We ran r²SCAN on Mn3Ir (P63/mmc) and found that its formation enthalpy is -0.34 eV per atom.